DFT (PBEsol) run on CsNa2F3 in Immm finished: unit cell volume (12 atoms) = 207.4 Å³
DFT-LDA run on Li6CuZn in P-6m2 finished: unit cell volume = 114.4 Å³, number of atoms in the cell = 8, volume per atom = 14.30 Å³